DFT results

r2SCAN+U+rVV10 run on MoF4 (P1) finished: elastic constant (C44) = 1.0 GPa, elastic constant (C55) = 10.1 GPa, elastic constant (C66) = 79.8 GPa, elastic constant (C14) = 2.8 GPa, elastic constant (C15) = -0.3 GPa, elastic constant (C16) = -0.6 GPa
r2SCAN+rVV10 run on FeOTe (Pmma) (remark: metallic, and in good metals electrons carry most of the heat) finished: bulk over shear modulus = 1.96, longitudinal sound speed = 5.06 km/s, transverse sound speed = 2.79 km/s, mean sound speed = 3.11 km/s, Debye temperature = 362 K, minimum lattice thermal conductivity = 0.90 W/(m K)
a hydrogen-like model (on r2SCAN's band mass) run on PdGe64 (R-3m, rhombohedral), lithium interstitial (remark: a hydrogen-like estimate) finished: defect's donor level, below the conduction-band bottom = 0.00 eV, defect's deepest level, from the nearer band edge = 0.00 eV
r2SCAN+U+rVV10 run on Cs3TlMn2Cl8 (P-3m1, trigonal) finished: mean electron mass = 3.80 m_e
r2SCAN+U+rVV10 run on CsCuCrCl6 (C2, monoclinic) finished: energy above hull = 61 meV/atom, density = 2.97 g/cm³
r2SCAN+D3(BJ) run on Hf3ZrO8 (Pm, monoclinic), neutral zirconium-on-hafnium antisite defect (site 3 of 3), simulation box of 48 atoms finished: calculated widest gap near the Fermi level = 3.773 eV, calculated gap between filled and empty levels = 3.773 eV
r2SCAN+rVV10 run on Tl2CdSnS4 (I-42m) finished: energy above hull = 7 meV/atom, cohesive energy = 3.31 eV/atom, density = 6.29 g/cm³, formation energy with spin-orbit coupling = -0.538 eV/atom
r2SCAN+rVV10 run on BaCuSb (I41md, tetragonal) finished: bulk over shear modulus = 1.60, longitudinal sound speed = 3.86 km/s, transverse sound speed = 2.25 km/s, mean sound speed = 2.50 km/s, Debye temperature = 244 K, minimum lattice thermal conductivity = 0.50 W/(m K)
DFT (r2SCAN) run on YPd2Ag (P4/mmm, tetragonal) finished: states at the Fermi level = 0.45 per eV per atom
DFT (r2SCAN) run on BaCu2Zn3 (Cmcm, orthorhombic) finished: permittivity at 633 nm (ε1) = -10, permittivity at 633 nm (ε2) = 14
DFT (r2SCAN) run on La2YTaO7 (Cmcm) finished: gap slope with pressure = -14.7 meV/GPa, calculated gap slope with log volume = 2.16 eV, hydrostatic bulk modulus = 146 GPa
a learned potential, Reuss's bound at 300 K, on a structure that the potential relaxed and DFT didn't run on MgAl38SiSb40 (P-42m, tetragonal) finished: Reuss bulk modulus at 300 K by a learned potential = 56.6 GPa
GFN1-xTB (tight binding) run on zinc-blende gallium nitride (F-43m, cubic) finished: energy relative to the wurtzite structure = -10.86 meV/atom
optPBE-vdW run on IrCu11 (C2/m) finished: volume = 12 Å³/atom
hybrid DFT (HSE06) run on Cs2Ag2UTe4 (C2/m, monoclinic) finished: calculated least direct gap = 1.37 eV
r2SCAN+U run on BaNi2Sn2O7 (I4/mmm, tetragonal) finished: electron mass (in the ab plane) = 0.29 m_e, electron mass (along c) = 0.38 m_e